- Sc3Zn2Sn (Cmmm): DFT-r2SCAN Drude plasma energy ħΩ_p 3.08 eV, square root of the mean-square Fermi velocity 3.60 ×10⁵ m/s, product of electrical resistivity ρ and carrier mean free path λ 20.8 ×10⁻¹⁶ Ω m², minimum plasma energy ħω_p 2.19 eV, max. plasma freq. 3.61 eV, resistivity–mean free path product along the best axis 15.1 ×10⁻¹⁶ Ω m²
- P1 Pd5 (C2/m, #12): DFT-r2SCAN Drude plasma energy ħΩ_p 4.33 eV, square root of the mean-square Fermi velocity 4.82 ×10⁵ m/s, product of electrical resistivity ρ and carrier mean free path λ 13.4 ×10⁻¹⁶ Ω m², minimum plasma energy ħω_p 4.17 eV, max. plasma freq. 4.62 eV, resistivity–mean free path product along the best axis 12.1 ×10⁻¹⁶ Ω m²